Simulation summary

ScTiIrGa (space group P4mm) | DFT (r2SCAN) | real part of the dielectric function at 633 nm 5.1 | imaginary part of the dielectric constant at a wavelength of 633 nm 22
ScPt$_5$Al$_2$ (space group I4/mmm) | PET-OMat-S (machine-learned potential) | bulk modulus 188 GPa